DFT (PBEsol) gives SiGe7 (R3) a unit cell volume (hexagonal axes) of 490.8 Å³, a number of formula units Z of 3 and a volume per atom of 20.45 Å³.
PET-OMat-S (machine-learned potential) gives NaSrSeCl (R3m) a unit cell volume (hexagonal axes, Z = 3) of 349.8 Å³.